Ag-Al compound AgAl (No. 62) by LDA -> unit cell volume (Z = 4) 130.8 Å³
Ca12Si3O16(OH)4 (No. 18) by r2SCAN -> unit cell volume (78 atoms) 948.5 Å³, volume per atom 12.16 Å³
palladium tin phosphide (PdSn3P4) (No. 38) by r2SCAN -> cell volume (Z = 2) 389.0 Å³
ScZn2Te3H (No. 187) by optB88-vdW -> unit cell volume (7 atoms) 150.0 Å³
Rb2KNF6 (No. 225) by r2SCAN -> unit-cell volume (40 atoms) 633.6 Å³
alpha-NaFeO2-type SrHfN2 (No. 166) by r2SCAN -> unit cell volume (hexagonal axes, Z = 3) 170.9 Å³
InGeTe3 (No. 148) by optB86b-vdW -> unit-cell volume (hexagonal axes, 30 atoms) 951.3 Å³, volume per atom 31.71 Å³
calcium gold silicide (CaAuSi) (No. 187) by PBEsol (remark: doubtful: it relaxed to a cell whose proportions differ from the given one's by over 8%) -> volume of the conventional unit cell 60.96 Å³, number of atoms in the cell 3, volume per atom 20.32 Å³
zirconium titanium silicide (ZrTiSi2) (No. 31) by r2SCAN -> cell volume V (8 atoms) 129.8 Å³
K2NiF4-type Ba2SnO4 by rigid-ion Morse (force field) -> cell volume V 229.1 Å³, number of formula units Z 2, volume per atom 16.36 Å³
TlHgCl3 (Pnma) by PBE0 -> conventional cell volume 628.4 Å³, number of formula units Z 4
Rh-Ta compound RhTa3 (No. 221) by PET-OMAD-S (machine-learned potential) -> conventional cell volume 66.83 Å³, number of atoms in the cell 4
RbH3P2O6 (P-1) by r2SCAN+rVV10 -> unit cell volume (Z = 2) 306.7 Å³, volume per atom 12.78 Å³
SeO2 (Pmc21) by HSE06+D3 -> cell volume V 178.2 Å³, number of formula units Z 4
antifluorite Li2Te by PBE+D3 (remark: doubtful) -> conventional cell volume 204.5 Å³, number of formula units Z 4, volume per atom 17.04 Å³
Ru-Al compound RuAl2 (No. 139) by PBE -> unit cell volume (6 atoms) 83.87 Å³
FeUBr6 (C2/m) by r2SCAN+U+rVV10 -> unit cell volume 490.9 Å³, number of formula units Z 2
Ba3Ge4 (Immm) by r2SCAN -> unit cell volume 428.9 Å³, number of atoms in the cell 14
Mo3P2S2 (No. 160) by r2SCAN -> cell volume V (hexagonal axes) 346.5 Å³, number of atoms in the cell 21, volume per atom 16.50 Å³
Pd3P2S8 (No. 164) by RPBE (remark: it relaxed far from the starting structure) -> unit-cell volume 517.4 Å³, number of atoms in the cell 13
BaSr4N2Te2 (No. 12) by r2SCAN+D3(BJ) -> unit cell volume 556.9 Å³, number of atoms in the cell 18
Mg2Pt2TiMnO8 (No. 12) by PET-OMat-S (machine-learned potential) -> unit cell volume 351.9 Å³, number of atoms in the cell 28
FeNiSi2 (P1) by r2SCAN -> volume of the conventional unit cell 172.3 Å³, number of formula units Z 4, volume per atom 10.77 Å³
Ce-In compound CeIn3 (No. 221) by rev-vdW-DF2 -> unit cell volume (Z = 1) 102.4 Å³, volume per atom 25.59 Å³
barium titanium oxide (Ba7Ti6O19) (No. 12) by r2SCAN -> cell volume (Z = 2) 924.2 Å³, volume per atom 14.44 Å³
Zr-Ni-Pt compound Zr2Ni3Pt3 (No. 47) by r2SCAN -> conventional cell volume (8 atoms) 117.4 Å³
Ti-Ta-W-Al compound TiTaWAl (No. 99) by r2SCAN -> unit cell volume (4 atoms) 65.70 Å³
Fe-Co-Ni-Pd compound Fe3Co6Ni4Pd2 (No. 8) by PBEsol -> volume of the unit cell 336.1 Å³, number of formula units Z 2
AcOF (No. 166) by r2SCAN -> unit cell volume (hexagonal axes, Z = 6) 319.7 Å³
lead hafnium vanadium oxide (PbHfV2O8) (No. 2) by r2SCAN+U -> volume of the unit cell (24 atoms) 287.5 Å³, volume per atom 11.98 Å³
Mo-Co-Ni-Al compound Mo2Co5NiAl4 (No. 139) by EAM (force field) (remark: doubtful: it relaxed to a cell whose proportions differ from the given one's by over 8%) -> volume of the conventional unit cell (24 atoms) 331.6 Å³, volume per atom 13.82 Å³
Sn2GeTe3S2Se (P3m1) by LDA -> conventional cell volume (Z = 1) 222.7 Å³